First-principles data

r2SCAN run on orthorhombic CaGeS₂ (Pmc2₁) (remark: without LO-TO splitting) finished: highest Γ-point phonon frequency = 369 cm^-1
r2SCAN run on cubic YMgAuZn (F-43m) finished: imaginary part of the interband dielectric function at 0.5 eV = 56, imaginary part of the interband dielectric function at 0.75 eV = 43, imaginary part of the interband dielectric function at 1 eV = 30, imaginary part of the interband dielectric function at 1.25 eV = 24, imaginary part of the interband dielectric function at 1.5 eV = 17, imaginary part of the interband dielectric function at 2 eV = 9.1